| compound | symmetry | functional | remark | result |
|---|---|---|---|---|
| SrMn<sub>2</sub>Sb<sub>2</sub> | P-3m1 | r2SCAN | - | magnetic moment per formula unit 0.00 μB |
| Mg<sub>2</sub>Ru<sub>2</sub>Sn | I4/mmm | r2SCAN | - | magnetic moment 0.00 μB/formula unit |
| IrAu2 | I4/mmm | r2SCAN | another spin order may be lower | total magnetic moment 0.83 μB/formula unit |
| Hf<sub>2</sub>N<sub>2</sub>Te | Immm | HSE06 | - | total spin moment per formula unit 0.00 μB |
| MoRu<sub>2</sub>Cu | P4/mmm | r2SCAN | - | magnetic moment 0.82 μB/formula unit |
| GdBiCu2O2S2 | P4mm | r2SCAN | - | total spin moment per formula unit 0.00 μB |
| zircon-type ScAsO<sub>4</sub> | - | r2SCAN | - | net magnetic moment 0.00 μB per formula unit |
| TiTa<sub>2</sub>Bi | P4/nmm | r2SCAN | - | net moment 0.00 μB/formula unit |
| Nb<sub>4</sub>VO<sub>12</sub> | P1 | r2SCAN+U | the magnetic order is undecided | magnetic moment 1.00 μB per formula unit |
| HS<sub>2</sub>O<sub>4</sub>Cl<sub>3</sub> | P1 | r2SCAN+D4 | - | net magnetic moment 0.00 μB per formula unit |
| HfCoNi<sub>4</sub> | F-43m | PBEsol | - | total magnetic moment 2.25 μB/formula unit |
| ZnAlON | Pca2<sub>1</sub> | r2SCAN | - | total magnetization 0.00 μB per formula unit |
| NaOsF<sub>6</sub> | C2 | r2SCAN | another spin order may be lower | total magnetic moment per formula unit 3.00 μB |
| NaMnZrF<sub>7</sub> | Cmcm | PBE+U | another spin order may be lower | magnetic moment 5.0 μB/formula unit |
| ZnMnO<sub>2</sub> | C2/m | PBE | - | total spin moment per formula unit 0.00 μB |
| rhombohedral CsGeBr<sub>3</sub> | R3m | r2SCAN+rVV10 | - | magnetic moment 0.00 μB per formula unit |
| BaSn2Te2S | Pm | r2SCAN | - | magnetic moment per formula unit 0.00 μB |
| AgCuSe<sub>2</sub> | P4<sub>2</sub>/ncm | r2SCAN | - | magnetic moment 0.00 μB/formula unit |
| Co2Ag3Cu11 | P3m1 | PW91 | another spin order may be lower | magnetic moment per formula unit 3.10 μB |
| MoPt | P4/mmm | r2SCAN | - | total magnetic moment per formula unit 0.00 μB |
| V<sub>2</sub>Sb<sub>24</sub>O<sub>41</sub> | P222 | r2SCAN | - | magnetic moment per formula unit 0.00 μB |
| FeCuC5N6O | I4mm | MS1 | other calculations of this phase find no net moment | magnetic moment per formula unit 1.00 μB |
| Fe<sub>6</sub>SnGe | P4/mmm | HISS | - | magnetic moment 17.75 μB/formula unit |
| AsF<sub>3</sub> | Pnma | r2SCAN+rVV10 | - | total magnetic moment 0.00 μB/formula unit |